Computed values

When the (02-21) surface of millerite (NiS) is calculated with the study of adsorption in HSE06 (starting from r²SCAN's structures), the energy of hydrogen adsorption with the Heyd–Scuseria–Ernzerhof (HSE06) functional is -0.47 eV, the energy of adsorption of CO from the Heyd–Scuseria–Ernzerhof (HSE06) functional is -0.917 eV and the HSE06 adsorption energy difference E_ads(H) − E_ads(CO) is 0.45 eV.
We ran the study of adsorption in HSE06 (starting from r²SCAN's structures) on the (103) surface of YCu2Ge2 in I4/mmm and found that its energy of hydrogen adsorption with the Heyd–Scuseria–Ernzerhof (HSE06) functional is -0.258 eV.
We ran the study of adsorption in HSE06 (starting from r²SCAN's structures) on N4YZr3(100) in #221 and found that its energy of hydrogen adsorption with the Heyd–Scuseria–Ernzerhof (HSE06) functional is -0.554 eV.